Computed values

LaInBi2 (P4/mmm) | r2SCAN+rVV10 | energy above hull (E_hull) 30 meV atom⁻¹ | cohesive energy (E_coh) 3.63 eV per atom | density of states at the Fermi energy 0.53 per eV per atom | bare linear specific-heat coefficient γb 5.00 mJ/(mol K²) | calculated density 9.43 g cm⁻³ | ΔEf with SOC -0.650 eV per atom
MgFeNi2C (P4/mmm), -1% uniaxial strain along [100] | PBEsol+DMFT | γel 7.140 mJ/(mol K²)
orthorhombic In-Ru-Ga compound InRuGa (Cmcm, no. 63) | PBEsol+DMFT | γel 2.469 mJ/(mol K²)
Sr2AlSbTe5 (Cmc21) | r2SCAN+rVV10 | CV at 50 K 118.8 J/(mol K) | CV at 100 K 178.2 J/(mol K) | CV at 200 K 208.8 J/(mol K) | CV at 298 K 216.9 J/(mol K) | CV at 600 K 222.3 J/(mol K) | CV at 1000 K 224.1 J/(mol K)
hexagonal lanthanum iron aluminum silicide (La3FeAl3Si2) (P-62m, no. 189) | PBEsol+DMFT | γel 17.316 mJ/(mol K²)
cubic BaSrAlTaO6 (F-43m, no. 216) | r2SCAN | average linear thermal expansion coefficient at room temperature 7.729 ×10⁻⁶ K⁻¹ | macroscopic Grüneisen parameter at room temperature 1.622 | isobaric heat capacity at room temperature 196.8 J/(mol K) | entropy at 298.15 K 200.3 J/(mol K)
tetragonal Zr-Ag-Ga compound ZrAgGa2 (P4/mmm, no. 123) | r2SCAN | energy above hull (E_hull) 72 meV atom⁻¹ | cohesive energy (E_coh) 3.97 eV per atom | density of states at the Fermi energy 0.33 per eV per atom | bare linear specific-heat coefficient γb 3.08 mJ/(mol K²) | calculated density 8.03 g cm⁻³
rhombohedral titanium beryllium boride (Ti3BeB5) (R32, no. 155) | r2SCAN, harmonic | upper-to-lower edge frequency ratio of the lowest phonon band gap (r2SCAN, 1 if no gap) 1.15 | zero-point energy (ZPE) calculated with r2SCAN 98.9 meV atom⁻¹ | r²SCAN-calculated S_vib at 298 K 90.0 J/(mol K)
cubic strontium platinum arsenide (SrPtAs) (P213, no. 198) | r2SCAN+rVV10, harmonic, at constant volume | constant-volume heat capacity at 298 K (r2SCAN, harmonic approximation) 71.7 J/(mol K)
monoclinic thallium strontium niobium oxide (TlSr2NbO6) (P21/c, no. 14) | r2SCAN | CV at 50 K 46 J/(mol K) | CV at 100 K 106 J/(mol K) | CV at 200 K 176 J/(mol K) | CV at 298 K 208 J/(mol K) | CV at 600 K 237 J/(mol K) | CV at 1000 K 245 J/(mol K)
amorphous Hf76Al19Nb5 oxide | r2SCAN+rVV10 (remark: a learned potential made the glass) | S_vib(300 K) 2.30 k_B per atom | vibrational zero-point energy 71.5 meV atom⁻¹
monoclinic cobalt cadmium germanide (Co2CdGe2) (C2/m, no. 12) | PBEsol+DMFT | γel 11.475 mJ/(mol K²)
tetragonal Hf-Ru-Pd compound Hf3RuPd2 (P4/mmm, no. 123) | r2SCAN | energy above hull (E_hull) 55 meV atom⁻¹ | cohesive energy (E_coh) 6.29 eV per atom | density of states at the Fermi energy 0.56 per eV per atom | bare linear specific-heat coefficient γb 7.98 mJ/(mol K²) | calculated density 13.28 g cm⁻³ | ΔEf with SOC -0.694 eV per atom
cubic Sr-Ca compound Sr17Ca12 (I-43m, no. 217) | r2SCAN | energy above hull (E_hull) 31 meV atom⁻¹ | cohesive energy (E_coh) 1.89 eV per atom | density of states at the Fermi energy 0.92 per eV per atom | bare linear specific-heat coefficient γb 63.2 mJ/(mol K²) | calculated density 2.18 g cm⁻³
orthorhombic Nb-Ru-Cu compound Nb5Ru6Cu (Immm, no. 71) | r2SCAN | cohesive energy (E_coh) 6.41 eV per atom | density of states at the Fermi energy 0.63 per eV per atom | bare linear specific-heat coefficient γb 17.9 mJ/(mol K²) | calculated density 10.3 g cm⁻³
tetragonal hafnium zirconium silicide (Hf2ZrSi2) (P4/mbm, no. 127) | r2SCAN, quasi-harmonic to first order, at constant pressure, with the electrons' part, if any | CP (r²SCAN, T = 300 K) 116.0 J/(mol K)